Computed values

r2SCAN with spin–orbit coupling run on CaHBr (P4/nmm, No. 129), conduction electrons finished: (PF/τ)_max (300 K, abs(S) ≥ 100 μV/K) = 5.7 ×10¹⁰ W/(m K² s), (PF/τ)_max (600 K, abs(S) ≥ 100 μV/K) = 25 ×10¹⁰ W/(m K² s)
r2SCAN with HSE06 band edges run on CaSi2O5 (P-1, No. 2), vacant calcium site, most favourable growth environment for this defect, position 2i, (x, y, z) = (0.32, 0.96, 0.32) finished: formation energy (E_F = E_g/2) = 0.25 eV
phonons at Γ and the response to a field (r2SCAN) run on CsSn3As3 (Pnma, No. 62), temperature: 900, bands: hse06, carriers: electrons, doping: 19 finished: AMSET input static dielectric constant ε_0 = 13.1, effective polar phonon frequency in energy units = 12 meV
BEEF-vdW run on Mo2C (P-31m, No. 162), molybdenum-site gold, 5.56% Au doping finished: density of states N(E) averaged over approximately E_F ± 0.4 eV = 0.616 states/eV per atom